[r²SCAN] tetragonal MgPd₅Te in P4/mmm, (001) surface (remark: on (001), next to Pd): DFT-r2SCAN reaction barrier for H₂S dissociation from the adsorbed molecular precursor = 0.19 eV, transition-state (TS) energy for H₂S splitting at the r2SCAN level = -0.13 eV
[r²SCAN] Mg2SnSiP4 in I-4 (remark: signs depend on the cell's orientation): r63 (electronic contribution) = 3.11 pm/V, r41 (electronic contribution) = 2.92 pm/V, r51 (electronic contribution) = 0.90 pm/V, r13 (electronic contribution) = 0.96 pm/V
[r²SCAN] trigonal BaBiAsO₆ in P312, T/K = 600: cutoff frequency for 50% of the phonon heat transport = 56 cm-1, cutoff frequency for 90% of the phonon heat transport = 150 cm-1
[r2SCAN+rVV10] tetragonal Na₂HgSnSe₄ in I4̄: in-plane electron effective mass m*ab = 0.25 m₀, electron effective mass along [001] = 0.24 m₀
[r²SCAN] SrGa2S4 in Cccm, at 300 K: cutoff frequency for 50% of the phonon heat transport in 100 nm grains = 65 cm-1, cutoff frequency for 90% of the phonon heat transport in 100 nm grains = 170 cm-1
[GGA-PBEsol] rhombohedral Na₃VS₃Se in R3m: bulk modulus B = 9 GPa
[r²SCAN] hexagonal GdCuO₂ in P6₃/mmc: volume per atom = 16.0 Å^3/atom
[r²SCAN] monoclinic YMgIr₂CuZn in Cm: density = 10.59 g cm⁻³, formation energy with respect to competing phases = 7 meV per atom, cohesive energy of the solid = 4.78 eV atom⁻¹, N(EF) = 0.43 per eV per atom
[DD-RSH-CAM] RbAgC2 in P42/mmc: calculated minimum direct band gap = 5.226 eV
[Boltzmann equation in r2SCAN+U] monoclinic Ba₂MnO₃ in C2/c: relative contribution of phonon coherences to the lattice thermal conductivity at room temperature (BTE, r2SCAN+U) = 19.14 %, r2SCAN+U BTE mode-averaged phonon linewidth normalized by frequency at room temperature = 3.91 %
[r2SCAN+D3(BJ)] trigonal ZrSnS₂Se₂ in P3m1, biaxial ε∥ = +2.4%, (0001) plane: lattice parameter a = 3.824 Å, lattice parameter c = 11.90 Å, density = 4.760 g cm⁻³, mean nearest-neighbour distance = 2.638 Å, minimum first-shell distance around S = 2.584 Å, longest S–X distance (X = first-shell neighbor) = 2.622 Å
[r2SCAN+rVV10] orthorhombic nickel germanide (101)/tetragonal thallium indium diselenide (100) interface: shortest nearest-neighbor distance across the interface = 2.32 Å, interface dipole Δ = -0.0178 eV
[DD-RSH-CAM] tetragonal BaTa₂O₆ in P4/mmm: calculated Eg = 4.37 eV [measured: BaTa2O6 (orthorhombic): band gap = 4.1 eV]
[r²SCAN] rhombohedral Y₂Ru₃Ga in R3̄m: magnetization M = 0.33 μ_B/atom
[r²SCAN] cubic MnFeIrGa in F4̄3m: magnitude of ms(Mn) with SOC = 3.44 μ_B, magnitude of ms(Fe) with SOC = 2.29 μ_B
[r2SCAN+rVV10] monoclinic C₅H₁₀CuO₆ in P2₁: hull distance = 119 meV per atom, cohesive energy of the solid = 4.48 eV atom⁻¹, density = 2.12 g cm⁻³
[r²SCAN] Ca2Ti2O5Se2 in C2/m: αe = 1.81, polaron binding energy for electrons = 116 meV, electron polaron effective mass = 0.69 m₀
[r2SCAN+U] monoclinic Ba₂AcMoO₆ in P2₁/c: μ0M = 0.070 T
[r²SCAN] orthorhombic Cs₃NaPb₄ in Cmcm: density of states effective mass for electrons = 0.46 m₀, effective DOS Nc (T = 300 K) = 7.8e+18 cm⁻³, CB1–CB2 separation = 0.19 eV, hole effective mass = 0.53 m₀, effective hole mass for density of states calculations = 2.4 m₀, effective density of states in the valence band at room temperature = 9.5e+19 cm⁻³
[r²SCAN] orthorhombic Ca₂Ir₃Ge₅ in Ibam: partial DOS of Ca 3d states at EF per eV and Ca atom = 0.23, partial DOS of Ir 5d states at EF per eV and Ir atom = 0.37, partial DOS of Ge 4s states at EF per eV and Ge atom = 0.040, partial DOS of Ge 4p states at EF per eV and Ge atom = 0.27
[r2SCAN+rVV10] amorphous GeSe (atomic ratio Ge:Se = 49:51) (remark: a learned potential made the glass): density = 4.755 g cm⁻³, E = 29.475 GPa, mean number of nearest neighbours = 2.990, bond length averaged over all bonds = 2.493 Å, formation energy = -0.127 eV atom⁻¹
[r2SCAN+U shifted to the HSE06 gap] tetragonal Cs₂NiSF₆ in I4/mmm: static refractive index n(0) = 1.66, optical dielectric constant = 2.75, RI at 589 nm = 1.68, Δn (long-wavelength limit) = 0.177, 589 nm birefringence = 0.195, Abbe value = 38
[r²SCAN] trigonal BaSbAsO₆ in P312 (remark: signs depend on the cell's orientation): r22 (electronic contribution) = -0.40 pm/V, r41 (electronic contribution) = 0.00 pm/V
[r2SCAN+SOC] K2Mn3S4 in P2/c: magneto-crystalline anisotropy energy density K_MCA = 0.15 MJ/m³, magnetocrystalline anisotropy energy = 0.067 meV per magnetic atom